| formula | space group | theory | result |
|---|---|---|---|
| Ti4Cr | I4/m | PBEsol | cell volume 154.0 Å³; number of atoms in the cell 10 |
| Ba4AgTa3O12 | Im-3m | r2SCAN | cell volume (40 atoms) 582.8 Å³ |
| full-Heusler ScNi2Sn | - | LAK | conventional cell volume (16 atoms) 251.0 Å³ |
| Ag2HgGeTe4 | I-42m | vdW-DF | unit cell volume 559.0 Å³; number of formula units Z 2 |
| MnFe2Pd4Ni5 | P4mm | PET-OMat-S (machine-learned potential) | unit-cell volume (Z = 1) 153.4 Å³; volume per atom 12.79 Å³ |
| TiTaCrCo | F-43m | r2SCAN | unit cell volume 221.0 Å³; number of atoms in the cell 16 |
| B2 ScCu | Pm-3m | r2SCAN | volume of the unit cell (2 atoms) 34.05 Å³ |
| NbW3S8 | P-6m2 | PBE+D3(BJ) | cell volume 212.0 Å³; number of formula units Z 1 |